CsRbBr₂F₂ [I4mm, No. 107] | r2SCAN+D3(BJ) | formation energy -2.08 eV per atom
RbSnP [R3m, No. 160] | DFT (r2SCAN) | formation energy -0.40 eV per atom
C₂₁N [P-1, No. 2] | r2SCAN+rVV10 | formation energy 0.04 eV per atom
Ni2ZrO4 [P-4m2] | r2SCAN+U | formation energy -2.29 eV per atom
BeAg₂Br₄ [I-42m, No. 121] | SCAN+rVV10 | formation energy -0.84 eV per atom
Pt₃Zn₄ [R-3m, No. 166] | AM05 (remark: doubtful: it includes the strain energy of another functional's geometry) | formation energy -0.42 eV per atom
SrMnPdGe2 [I-4m2] | DFT (r2SCAN) | formation energy -0.62 eV per atom
Hg₂As₃P [P2₁, No. 4] | DFT (r2SCAN) | formation energy 0.03 eV per atom
Rb2CdZn2S4 [C2/m] | GAM (remark: doubtful: it includes the strain energy of another functional's geometry) | formation energy -0.74 eV per atom
Ru₂PtGa₄ [I4/mmm, No. 139] | BEEF-vdW | formation energy -0.34 eV per atom
Na₃Hg₄Tl₂ [Cccm, No. 66] | DFT (r2SCAN) | formation energy -0.24 eV per atom
ZrTaWMo [Pm, No. 6] | TM (remark: doubtful: it includes the strain energy of another functional's geometry) | formation energy 0.07 eV per atom
CsCoCrF₆ [C2/m, No. 12] | r2SCAN+U | formation energy -2.89 eV per atom
Co₃Be [P4/mmm, No. 123] | DFT (r2SCAN) | formation energy -0.07 eV per atom
LaSnSb [Cmcm, No. 63] | r2SCAN+rVV10 | formation energy -0.88 eV per atom
SrCaF₄ [R-3m, No. 166] | DFT (r2SCAN) | formation energy -4.23 eV per atom